With PBE, we obtain for S (P3121) (remark: doubtful: it relaxed to a cell whose proportions differ from the given one's by over 8%) a cell volume V (3 atoms) of 99.27 Å³ and a volume per atom of 33.09 Å³.